r2SCAN meta-GGA run on HfPd₂Pt intermetallic (space group P4/mmm, tetragonal) finished: calculated energy band gap = 0.00 eV